First-principles data

Compound & Space group & Case & Functional & Remark & Surface energy [J/m²] \\
\hline
KNbMoO6 & P4bm & (100) surface & r2SCAN+rVV10 & - & 0.75 \\
NiK$_2$As$_2$ (350) & Cmcm & spin-unpolarized & DFT (r2SCAN) & perhaps lowered by a distortion & 0.44 \\
Ti$_2$ZrN$_4$ (100) & Cmcm & outermost layer Ti2ZrN4, subsurface Ti2ZrN4 & DFT (r2SCAN) & - & 2.52 \\
V12Cu3Ga4AlN4 & R3 & (12-32) surface & DFT (PBEsol) & - & 2.75 \\
PaPrC$_2$ (10$\bar{1}$4) & R$\bar{3}$m & - & DFT (r2SCAN) & - & 0.92 \\
Pd$_{13}$B$_2$ (100) & P$\bar{1}$ & - & RPBE & - & 1.25 \\
PbHg3CdZn4Sn3O16 & P2 & (001) surface & DFT (r2SCAN) & - & 0.70 \\
B4AsP3 & P-43m & (331) surface & r2SCAN+rVV10 & may be polar & 2.43 \\
Ba3NiNb2O9 & P-3m1 & (01-12) surface, ending in half a plane of O over Ba & r2SCAN+U & - & 0.96 \\
Ga$_2$Ta$_3$ (211) & P4/mbm & - & DFT (r2SCAN) & - & 2.42 \\
SnPb$_3$Te$_4$ (111) & P4/mmm & - & r2SCAN+rVV10 & - & 0.37 \\
AlGaPd (100) & I4mm & t$_{film}$ = 5.0 Å & r2SCAN+D3(BJ)-ATM & - & 1.44 \\
MoW$_3$ (100) & Fm$\bar{3}$m & outermost layer half a plane of WMo, subsurface 2 W & DFT (r2SCAN) & - & 4.05 \\
Ca2LaCu & P4mm & (110) surface, 7.6 Å film & DFT (r2SCAN) & - & 0.62 \\
AuRbO$_2$ (110) & Cmcm & - & DFT (r2SCAN) & - & 0.18 \\
ThPSe (001) & P4/nmm & outermost layer Se, subsurface Th & DFT (r2SCAN) & - & 0.36 \\